compound & symmetry & functional & normalized volume derivative of the magnetic moment, (V/M)(dM/dV) & bulk modulus [GPa] \\
\hline
MgV6O15 & Cm & r²SCAN+U & 0.00 & 61.9 \\
Ca2Rh3Ir & R-3m & r2SCAN & 3.66 & 146 \\